Simulation summary

Formula, Space group, System, Theory, Remark, "Highest power factor over relaxation time (with a coefficient of at least 100 microvolt per K, 300 K) [×10¹⁰ W/(m K² s)]", "Highest power factor over relaxation time (with a coefficient of at least 100 microvolt per K, 600 K) [×10¹⁰ W/(m K² s)]", "Highest power factor over relaxation time (with a coefficient of at least 100 microvolt per K, 900 K) [×10¹⁰ W/(m K² s)]"
BaAg2SiTe3Se, P1, negative charge carriers (e⁻), r²SCAN + spin-orbit coupling, "The undoped crystal's own electrons and holes change the coefficient by 10 μV/K or more up to 10¹⁸ per cm³ at 300 K, up to 10¹⁹ at 600 K and up to 10¹⁹ at 900 K, and the second set's often at heavier doping and lower temperature too. Those values, of which some even have their sign reversed, hang on the gap, and on giving electrons and holes the same relaxation time. r2SCAN usually makes a gap too narrow. HSE06 gives these bands a gap of 0.55 eV", 2.8, 7.4, 17